First-principles data

crystal; symmetry; method; result
CdSn2Se2Te; P3m1; HISS+SOC; cell volume (Z = 1) 171.2 Å³
tetragonal Ac4Cd4As3PO4; I4mm; DFT-PBEsol; "cell volume 675.0 Å³; number of formula units Z 2; volume per atom 21.09 Å³"
rhombohedral H2Si4C4O; R-3m; DFT-r2SCAN; "cell volume (hexagonal axes, 33 atoms) 333.0 Å³; volume per atom 10.09 Å³"
CdZn3S3Se; P3m1; DFT-PBEsol; "cell volume 170.3 Å³; number of formula units Z 1"
monoclinic Tl2PdI4Cl2; Pc; r2SCAN+rVV10; "cell volume 584.1 Å³; number of atoms in the cell 18"
tetragonal krypton difluoride; I4/mmm; PBE0; "cell volume 132.0 Å³; number of atoms in the cell 6; volume per atom 22.00 Å³"
tetragonal RbSn2Br5; I4/mcm; DFT-PBEsol; cell volume (Z = 4) 1006 Å³
tetragonal barium orthotitanate; I4/mmm; vdW-DF; "cell volume 227.5 Å³; number of formula units Z 2; volume per atom 16.25 Å³"
monoclinic Ca2Ge3O8; C2/m; DFT-r2SCAN; "cell volume 302.6 Å³; number of atoms in the cell 26"
cubic TaPt; Pm-3m; HSE12; cell volume (Z = 1) 33.29 Å³
hexagonal Cm(BF4)3; P63/m; DFT-r2SCAN; "cell volume 405.4 Å³; number of atoms in the cell 32"
tetragonal Sr2Pt3LiAs4; P-4m2; DFT-HSE06; "cell volume 198.6 Å³; number of atoms in the cell 10"